Calculated properties

According to DFT-r2SCAN, VNbC (P3m1, No. 156) has a bulk modulus of 228 GPa.
According to DFT-r2SCAN, CaYCuAs2 (P63mc) has a bulk modulus of 72 GPa.
At the DFT-r2SCAN level, Al2Sc6N (Fm-3m, No. 225) shows a bulk modulus of 83 GPa.
According to DFT-r2SCAN, Cu4Ca4Si3 (Cmcm, No. 63) has a bulk modulus of 67 GPa.
At the DFT-r2SCAN level, alpha-bismuth niobate shows a bulk modulus of 88 GPa.
At the r2SCAN+rVV10 level, AuY5Te4 (I4/m, No. 87) shows a bulk modulus of 62 GPa.
According to DFT-r2SCAN, Nb2VC2 (R3m) has a bulk modulus of 245 GPa.
As measured, BaSO4 (Pnma) has a bulk modulus of 54.5 GPa (barite). According to DFT-r2SCAN, barite (barium sulfate) has a bulk modulus of 59 GPa.
According to DFT-r2SCAN, TbMnSi (P4/nmm) has a bulk modulus of 86 GPa.
At the DFT-r2SCAN level, Ba3BiHf2O9 (P-3m1) shows a bulk modulus of 149 GPa.
At the DFT-PBEsol level, TaIrCuAl (F-43m) shows a bulk modulus of 225 GPa.
According to PET-MAD-S 1.6 (machine-learned potential), LiSrSeF (P4/nmm, No. 129) has a bulk modulus of 45 GPa.
According to DFT-r2SCAN, ReNb8 (I4/mmm, No. 139) has a bulk modulus of 192 GPa.
According to DFT-r2SCAN, BeZn3S4 (P-43m, No. 215) has a bulk modulus of 83 GPa.
According to r2SCAN+rVV10, Al2SbAs (P-4m2, No. 115) has a bulk modulus of 66 GPa.
According to DFT-r2SCAN, Au2Pd3Mn3 (Cmmm, No. 65) has a bulk modulus of 144 GPa.
At the DFT-PBEsol level, RuSn4Te2 (P-3m1) shows a bulk modulus of 49 GPa.
According to DFT-PBEsol, NbFeB2 (Amm2) has a bulk modulus of 267 GPa.
According to r2SCAN+rVV10, YPtBi (F-43m) has a bulk modulus of 101 GPa.
According to PET-MAD-S 1.6 (machine-learned potential), HfIr2In (I4/mmm) has a bulk modulus of 206 GPa.
According to DFT-r2SCAN, In2Bi5O12 (C2/m, No. 12) has a bulk modulus of 114 GPa.
According to DFT-r2SCAN, Ag2SrSiSeS3 (P1, No. 1) has a bulk modulus of 48 GPa.
At the DFT-r2SCAN level, V3GaCoSe8 (R3m, No. 160) shows a bulk modulus of 61 GPa.
In the lab, GeS2 (amorphous) shows a bulk modulus of 13.5 GPa. At the r2SCAN+rVV10 level, germanium disulfide (P2_1/c, No. 14) shows a bulk modulus of 17 GPa.